Calculated properties

Calculations on Ge–As–Te glass (27 at.% Ge, 31 at.% As and 42 at.% Te) with r2SCAN+rVV10 (remark: a learned potential made the glass; this method failed its lab check; its conductivities tend to be low) yield a κAF at 600 K of 0.143 W m⁻¹ K⁻¹.

With r2SCAN+rVV10, we obtain for Zr0.58La0.25Hf0.17Ox glass (remark: a learned potential made the glass; this method failed its lab check; its conductivities tend to be low) a κAF at 100 K of 0.439 W m⁻¹ K⁻¹, a κAF at 150 K of 0.605 W m⁻¹ K⁻¹, a κAF at 200 K of 0.722 W m⁻¹ K⁻¹, a κAF at 250 K of 0.803 W m⁻¹ K⁻¹, a κAF at 400 K of 0.927 W m⁻¹ K⁻¹ and a κAF at 500 K of 0.963 W m⁻¹ K⁻¹.

Calculations on SiN glass (density 3.029 g/cm³) with r2SCAN+rVV10 (remark: a learned potential made the glass; this method failed its lab check; its conductivities tend to be low) yield a κAF at 600 K of 1.66 W m⁻¹ K⁻¹.

Calculations on Ag–Sb–Se glass (7 at.% Ag, 35 at.% Sb and 58 at.% Se) with r2SCAN+rVV10 (remark: a learned potential made the glass; this method failed its lab check; its conductivities tend to be low) yield a κAF at 100 K of 0.165 W m⁻¹ K⁻¹, a κAF at 150 K of 0.177 W m⁻¹ K⁻¹, a κAF at 200 K of 0.181 W m⁻¹ K⁻¹, a κAF at 250 K of 0.184 W m⁻¹ K⁻¹, a κAF at 400 K of 0.186 W m⁻¹ K⁻¹ and a κAF at 500 K of 0.187 W m⁻¹ K⁻¹.

With r2SCAN+rVV10, we obtain for Si0.62Ca0.29Zr0.09Ox glass (remark: a learned potential made the glass; this method failed its lab check; its conductivities tend to be low) a κAF at 100 K of 0.425 W m⁻¹ K⁻¹, a κAF at 150 K of 0.571 W m⁻¹ K⁻¹, a κAF at 200 K of 0.667 W m⁻¹ K⁻¹, a κAF at 250 K of 0.733 W m⁻¹ K⁻¹, a κAF at 400 K of 0.849 W m⁻¹ K⁻¹ and a κAF at 500 K of 0.890 W m⁻¹ K⁻¹.

With r2SCAN+rVV10, we obtain for In0.71Al0.22Zn0.07Ox glass (remark: a learned potential made the glass; this method failed its lab check; its conductivities tend to be low) a κAF at 100 K of 0.422 W m⁻¹ K⁻¹, a κAF at 150 K of 0.562 W m⁻¹ K⁻¹, a κAF at 200 K of 0.661 W m⁻¹ K⁻¹, a κAF at 250 K of 0.730 W m⁻¹ K⁻¹, a κAF at 400 K of 0.836 W m⁻¹ K⁻¹ and a κAF at 500 K of 0.868 W m⁻¹ K⁻¹.

With r2SCAN+rVV10, we obtain for amorphous Hf82Sc12Si6 oxynitride with 30% N (remark: a learned potential made the glass; this method failed its lab check; its conductivities tend to be low) a κAF at 100 K of 0.394 W m⁻¹ K⁻¹, a κAF at 150 K of 0.539 W m⁻¹ K⁻¹, a κAF at 200 K of 0.652 W m⁻¹ K⁻¹, a κAF at 250 K of 0.735 W m⁻¹ K⁻¹, a κAF at 400 K of 0.872 W m⁻¹ K⁻¹ and a κAF at 500 K of 0.914 W m⁻¹ K⁻¹.

Calculations on lanthanum zirconium oxynitride glass (La0.5Zr0.5O1.065N0.457) with r2SCAN+rVV10 (remark: a learned potential made the glass; this method failed its lab check; its conductivities tend to be low) yield a κAF at 600 K of 0.868 W m⁻¹ K⁻¹.